DFT results

rhombohedral KIn₃Cr₂O₈(OH)₆ in R3̄m was studied in DFT (r2SCAN), where its unit cell volume (hexagonal axes) equals 936.8 Å³ and its number of atoms in the cell equals 78.
Within DFT (r2SCAN), orthorhombic Li₄Ba₃Sb₄ in Immm is found to have a unit cell volume (Z = 2) of 639.8 Å³.